Calculated properties

Compound, Symmetry, System, Method, Remark, Result
VMn2C, Pnma, (111) surface, r2SCAN, -, surface energy per unit area 2.5 J/m²
La3CuGeS7, P63, Mg on La's site, r2SCAN with HSE06 band edges, further charges may be stable, number of unpaired electrons (q = 0) 1; number of unpaired electrons (q = -1) 0.00
La3Au3Sb4, I-43d, -, r2SCAN+rVV10 and r2SCAN, -, most intense Raman peak 135 cm-1; area percentage of the strongest Raman peak 30; scattering efficiency of the strongest Raman-active phonon 40000 ×10⁻⁹ per cm per sr; Raman scattering efficiency integrated over the whole spectrum 140000 ×10⁻⁹ per cm per sr; average electronic contribution to the dielectric constant 22.52
m-zirconium oxide, -, F_O–La_Zr, HSE06, -, magnetic moment (q = +1) 1 μ_B; magnetic moment (q = 0) 0 μ_B
Ba3PaF10, Cmcm, -, r2SCAN, -, nearest-neighbour bond length d(Pa–F) 2.21 Å; nearest-neighbour bond length d(Ba–F) 2.63 Å
LiBaAgGeS₄, I4̄, -, r2SCAN, -, vib. free energy (50 K) 36 meV per atom; vib. free energy (100 K) 31 meV per atom; vib. free energy (200 K) 12 meV per atom; vib. free energy (298 K) -18 meV per atom; vib. free energy (600 K) -150 meV per atom; vib. free energy (1000 K) -385 meV per atom
BaPd3In2, Cmcm, -, r2SCAN, -, ρλ along the worst axis 37.0 ×10⁻¹⁶ Ω m²
SrCuBi₂, P4/nmm, -, r2SCAN+rVV10, -, λ at the reflectance dip 520 nm; dip reflectivity R_dip 23 %
CdCl₆, P1̄, -, r2SCAN+rVV10, -, conduction-band effective mass along the [110] axis 0.26 m_e; conduction-band effective mass at 23° from the a axis 16 m_e
BaZnGe, P63/mmc, -, HSE06 + SOC, -, intrinsic a-axis conductivity per unit relaxation time (σa/τ) at T = 300 K 66 ×10¹⁸ per Ω m s; intrinsic a-axis conductivity per unit relaxation time (σa/τ) at T = 600 K 69 ×10¹⁸ per Ω m s; intrinsic a-axis conductivity per unit relaxation time (σa/τ) at T = 900 K 73 ×10¹⁸ per Ω m s; undoped conductivity σ along lattice vector c divided by scattering time τ at 300 K 21 ×10¹⁸ per Ω m s; undoped conductivity σ along lattice vector c divided by scattering time τ at 600 K 22 ×10¹⁸ per Ω m s; undoped conductivity σ along lattice vector c divided by scattering time τ at 900 K 22 ×10¹⁸ per Ω m s
baddeleyite-type hafnium dioxide, -, Mg_Hf–Liᵢ, HSE06, -, pairing energy for (Mg_Hf-Liᵢ)⁻ from Mg_Hf²⁻ + Liᵢ⁺ (positive means attraction) 1.24 eV
dicalcium cuprate, Immm, -, HSE06+D3, -, effective isotropic shear modulus μ 77.5 GPa; Young's modulus of a randomly oriented polycrystal 195 GPa; Poisson's ratio (polycrystalline average) 0.256; stiffness matrix element C11 205 GPa; stiffness matrix element C12 40.6 GPa; stiffness matrix element C13 46.1 GPa
C₆H₁₈F₄O₂P₂Si, P2₁/c, -, r2SCAN + SOC, -, r2SCAN+SOC band gap 7.04 eV
La₂PoTe₃, P4̄m2, -, r2SCAN+rVV10, -, enthalpy of formation -1.6 eV atom⁻¹
Ba₂FeCd, R3m, -, LDA, doubtful: it includes the strain energy of another functional's geometry, enthalpy of formation 0.4 eV atom⁻¹
Mg₃Ag₂Zn, Cmmm, -, MS-PBEl, doubtful: it includes the strain energy of another functional's geometry, enthalpy of formation -0.2 eV atom⁻¹